Task: estimate the DFT-r2SCAN result for HfAs<sub>2</sub>O<sub>7</sub> (space group P2<sub>1</sub>).
Answer: cell volume (Z = 8) 1234 Å³